First-principles data

BaAuSbTe3 [P2_1/m]
functional: r2SCAN+SOC
VB spin splitting: 0.00 meV
k-linear spin-splitting coefficient of the valence band: 0.00 eV Å
conduction-band spin splitting: 0.00 meV
conduction-band spin-splitting coefficient α: 0.00 eV Å